First-principles data

With HSEsol, we obtain for SrBaI$_{4}$ [P2$_{1}$/m] a net moment of 0.00 μB/formula unit.